DFT results

Crystal & Space group & Functional & Result \\
\hline
AlIn$_{3}$As$_{4}$ & Cm, no. 8 & r2SCAN meta-GGA & unit-cell volume 431.3 Å³; number of formula units Z 2 \\
Mg$_{3}$O$_{2}$S & C2/m, no. 12 & r2SCAN+rVV10 & unit cell volume (Z = 24) 1914 Å³; volume per atom 13.29 Å³ \\
BaSrMgB$_{2}$O$_{6}$ & Cm, no. 8 & r2SCAN meta-GGA & cell volume 263.5 Å³; number of formula units Z 2 \\
FeSi2 & Cmce & optB86b-vdW & unit cell volume 595.2 Å³; number of formula units Z 16 \\
SrPdZnGa$_{2}$ & I-4m2, no. 119 & DFT (PBEsol) & cell volume 196.8 Å³; number of formula units Z 2 \\
Li2MgCdBi2 & P-4m2 & DFT (PBEsol) & unit cell volume 155.6 Å³; number of atoms in the cell 6 \\
half-Heusler ErPtSb & - & r2SCAN meta-GGA & cell volume (Z = 4) 278.3 Å³ \\
MgIO$_{4}$(IO$_{3}$) & C2, no. 5 & r2SCAN meta-GGA & cell volume V (Z = 4) 556.0 Å³; volume per atom 13.90 Å³ \\